DFT results

YAG (Al₅Y₃O₁₂) in Ia3̄d, cubic, substitutional Cr impurity at the Y site (Cr_Y); HSE06 (remark: further charges may be stable); zero-phonon line energy E_ZPL for capture of a hole by the defect with charge -1 3.84 eV; relaxation energy for hole capture in charge state -1 1.64 eV; average phonon energy for hole capture in charge state -1 51 meV; Huang–Rhys factor S (lower bound, hole capture, q = -1) 32.5; classical barrier height Eb for nonradiative h⁺ capture at q = -1 0.74 eV; vertical emission energy for radiative hole capture by the -1 state 2.20 eV
HfCa₆O₈ in Fm3̄m, cubic, O-site vacancy (V_O), site 24e at 0.22 0 0; r2SCAN with HSE06 band edges (remark: further charges may be stable); ZPL energy for electron capture by the +2 charge state 3.10 eV; E_rel (e⁻ capture at q = +2) 0.97 eV; mean energy of the phonons coupled to electron capture by a center of charge +2 52 meV; lower-bound estimate of the Huang–Rhys parameter S for electron trapping in charge state +2 18.7; classical barrier for electron capture by multiphonon emission at a center of charge +2 1.16 eV; free-to-bound emission peak (radiative electron capture, initial q = +2) 2.13 eV
AgLaCaTe₃ in P2₁/m, monoclinic, substitutional vanadium impurity at the Ca site; r2SCAN+rVV10 with HSE06 band edges (remark: further charges may be stable); ZPL energy for electron capture by the +1 charge state 1.08 eV; E_rel (e⁻ capture at q = +1) 0.18 eV; mean energy of the phonons coupled to electron capture by a center of charge +1 15 meV; lower-bound estimate of the Huang–Rhys parameter S for electron trapping in charge state +1 12.6; classical barrier for electron capture by multiphonon emission at a center of charge +1 1.08 eV; free-to-bound emission peak (radiative electron capture, initial q = +1) 0.89 eV
Mg5ZnO6 in C2/m, O vacancy, site 8j at 0.25 0.17 0.25; r2SCAN with HSE06 band edges (remark: further charges may be stable); ZPL energy for electron capture by the +2 charge state 2.97 eV; mean energy of the phonons coupled to electron capture by a center of charge +2 62 meV
Zr₃O₃N₂ in Cm, monoclinic, Zr self-interstitial (Zrᵢ); r2SCAN with HSE06 band edges (remark: further charges may be stable); zero-phonon line energy E_ZPL for capture of a hole by the defect with charge +3 2.32 eV; relaxation energy for hole capture in charge state +3 0.68 eV; average phonon energy for hole capture in charge state +3 64 meV; Huang–Rhys factor S (lower bound, hole capture, q = +3) 10.6; vertical emission energy for radiative hole capture by the +3 state 1.64 eV
Ag₄K₂S₃ in C2/m, monoclinic, S-site vacancy (V_S), site 4i at 0.03 0 0.78; r2SCAN with HSE06 band edges (remark: further charges may be stable); ZPL energy for electron capture by the +2 charge state 0.56 eV; E_rel (e⁻ capture at q = +2) 0.75 eV; mean energy of the phonons coupled to electron capture by a center of charge +2 14 meV; lower-bound estimate of the Huang–Rhys parameter S for electron trapping in charge state +2 55.5; classical barrier for electron capture by multiphonon emission at a center of charge +2 0.01 eV
B-Ta₂O₅, interstitial Ag atom (Agᵢ); r2SCAN with HSE06 band edges (remark: further charges may be stable); ZPL energy for electron capture by the +2 charge state 3.30 eV; E_rel (e⁻ capture at q = +2) 1.24 eV; free-to-bound emission peak (radiative electron capture, initial q = +2) 2.06 eV; emission linewidth at 300 K for electron capture by the +2 charge state 0.69 eV
Mo₄BiCs₅O₁₆ in C2/c, monoclinic, Bi on the Cs site (Bi_Cs), site 4e at 0 0.06 0.25; r2SCAN with HSE06 band edges (remark: further charges may be stable); zero-phonon line energy E_ZPL for capture of a hole by the defect with charge +1 3.37 eV; relaxation energy for hole capture in charge state +1 2.00 eV; vertical emission energy for radiative hole capture by the +1 state 1.38 eV; free-to-bound emission linewidth at 300 K (hole capture in charge state +1) 0.82 eV
Zn₂MgSe₃ in Cc, monoclinic, Se-site vacancy (V_Se), site 4a at 0.39 0.08 0.13; r2SCAN with HSE06 band edges (remark: further charges may be stable); ZPL energy for electron capture by the +1 charge state 1.57 eV; E_rel (e⁻ capture at q = +1) 1.34 eV; mean energy of the phonons coupled to electron capture by a center of charge +1 11 meV; lower-bound estimate of the Huang–Rhys parameter S for electron trapping in charge state +1 120.9; classical barrier for electron capture by multiphonon emission at a center of charge +1 0.01 eV
V₂O₉Se₂ in P2₁/c, monoclinic, substitutional C impurity at the O site (C_O), site 4e at 0.06 0.54 0.84; r2SCAN+rVV10 with HSE06 band edges (remark: further charges may be stable); zero-phonon line energy E_ZPL for capture of a hole by the defect with charge +1 2.20 eV; relaxation energy for hole capture in charge state +1 0.66 eV; average phonon energy for hole capture in charge state +1 84 meV; Huang–Rhys factor S (lower bound, hole capture, q = +1) 7.9; classical barrier height Eb for nonradiative h⁺ capture at q = +1 0.89 eV; vertical emission energy for radiative hole capture by the +1 state 1.54 eV
TiSr₆O₈ in Fm3̄m, cubic, substitutional Li impurity at the Sr site (Li_Sr); r2SCAN with HSE06 band edges; ZPL energy for electron capture by the 0 charge state 3.64 eV; E_rel (e⁻ capture at q = 0) 1.21 eV; mean energy of the phonons coupled to electron capture by a center of charge 0 49 meV; lower-bound estimate of the Huang–Rhys parameter S for electron trapping in charge state 0 24.5; classical barrier for electron capture by multiphonon emission at a center of charge 0 1.22 eV; free-to-bound emission peak (radiative electron capture, initial q = 0) 2.43 eV
UO3 in Pm-3m, interstitial U; r2SCAN with HSE06 band edges (remark: further charges may be stable; The perfect crystal gains by a distortion that a defect or a carrier set off in another calculation, so it is probably unstable at 0 K, and these numbers are for the undistorted form); ZPL energy for electron capture by the +6 charge state 1.69 eV; E_rel (e⁻ capture at q = +6) 0.08 eV; mean energy of the phonons coupled to electron capture by a center of charge +6 65 meV; free-to-bound emission peak (radiative electron capture, initial q = +6) 1.61 eV; emission linewidth at 300 K for electron capture by the +6 charge state 0.19 eV